Simulation summary

TiAl$_{3}$ (112)/hexagonal GaN (10$\bar{1}$0) interface, coincidence cell 2; r²SCAN+rVV10; shortest nearest-neighbor distance across the interface: 1.93 Å; interfacial dipole: -0.0198 eV
Cu (110)/MoO$_{3}$ (100) interface; r²SCAN+rVV10; shortest nearest-neighbor distance across the interface: 1.85 Å; interfacial dipole: -2.17 eV
P-6m2 WN(0001) on R-3c GaF3(0001); r²SCAN+rVV10; shortest nearest-neighbor distance across the interface: 2.11 Å; interfacial dipole: -1.57 eV
Pd (111)/MgCN$_{2}$ (01$\bar{1}$2) interface; r²SCAN+rVV10; shortest nearest-neighbor distance across the interface: 2.21 Å; interfacial dipole: 1.22 eV
LaMg$_{3}$ (111)/Tl$_{2}$O (0001) interface; r²SCAN+rVV10; shortest nearest-neighbor distance across the interface: 3.16 Å; interfacial dipole: -1.46 eV
BaSnF6 (11-20) covered by Cu (111); r²SCAN+rVV10; shortest nearest-neighbor distance across the interface: 2.43 Å; interfacial dipole: 0.446 eV
TiSi$_{2}$ (010) [Cmcm]/InGaAs$_{2}$ (100) [zincblende (110)] interface; r²SCAN+rVV10; shortest nearest-neighbor distance across the interface: 2.41 Å; interfacial dipole: -1.02 eV
Pmmn CuTe(001) on Fm-3m NaI(100); r²SCAN+rVV10; shortest nearest-neighbor distance across the interface: 4.02 Å; interfacial dipole: -0.0831 eV
Ti$_{2}$N (110)/BaS$_{3}$ (100) interface; r²SCAN+rVV10; shortest nearest-neighbor distance across the interface: 2.40 Å; interfacial dipole: -0.86 eV
SrAg$_{5}$ (10$\bar{1}$0)/Pr$_{2}$O$_{2}$S (0001) interface; r²SCAN+rVV10; shortest nearest-neighbor distance across the interface: 2.45 Å; interfacial dipole: 0.701 eV
LaRh$_{2}$ (111)/Bi$_{2}$Se$_{3}$ (0001) interface; r²SCAN+rVV10; shortest nearest-neighbor distance across the interface: 2.40 Å; interfacial dipole: -2.18 eV
MoC (10$\bar{1}$0)/BaMgF$_{4}$ (010) interface; r²SCAN+rVV10; shortest nearest-neighbor distance across the interface: 2.90 Å; interfacial dipole: 0.13 eV